First-principles data

r2SCAN shifted to the HSE06 gap predicts that Cs2CeTe3O12 [R-3m, no. 166] has a direct absorption onset at α = 1 μm⁻¹ of 3.69 eV, a calculated absorption onset relative to the band gap of 0.32 eV, a direct absorption onset at α = 10 μm⁻¹ of 4.29 eV, an α at 589 nm (direct transitions only) of 0.00 per μm and an ideal solar cell efficiency for a 0.5 μm thick absorber with direct absorption only of 0.8 %.